First-principles data

Ag7InF12 in R-3
functional: r²SCAN
unit cell volume (hexagonal axes): 906.0 Å³
number of atoms in the cell: 60

W$_{2}$Zr$_{2}$S$_{5}$Se$_{3}$ in P3m1
functional: rev-vdW-DF2
unit cell volume: 253.2 Å³
number of formula units Z: 1

MnFeCo$_{2}$Ni$_{4}$ in C2/m
functional: PET-OMat-S (machine-learned potential)
unit cell volume (Z = 2): 177.8 Å³
volume per atom: 11.11 Å³

Hg$_{13}$Te$_{2}$ in P$\bar{3}$m1
functional: r²SCAN+rVV10
unit cell volume: 425.1 Å³
number of atoms in the cell: 15

MgLa$_{2}$ZrO$_{6}$ in P2$_{1}$/c
functional: GGA-PBEsol
unit cell volume (Z = 2): 261.2 Å³

RbLaEuF$_{6}$ in P$\bar{6}$2c
functional: r²SCAN
unit cell volume: 283.0 Å³
number of atoms in the cell: 18

Hf4Pt3Pd in Pm
functional: DFT-LDA
unit cell volume: 142.6 Å³
number of atoms in the cell: 8

NaAgCu$_{2}$O$_{4}$ in P$\bar{1}$
functional: r²SCAN+U
unit cell volume (Z = 1): 91.60 Å³
volume per atom: 11.45 Å³

Na$_{8}$SF$_{6}$ in R$\bar{3}$
functional: r²SCAN
unit cell volume (hexagonal axes, Z = 3): 690.3 Å³

MgCo2B2 in I4/mmm
functional: r²SCAN
unit cell volume: 96.00 Å³
number of atoms in the cell: 10

CsLi$_{2}$Sb in R$\bar{3}$m
functional: r²SCAN
unit cell volume (hexagonal axes): 389.8 Å³
number of atoms in the cell: 12

TiMoS$_{4}$ in P$\bar{6}$m2
functional: r²SCAN+D3(BJ)
unit cell volume (6 atoms): 110.6 Å³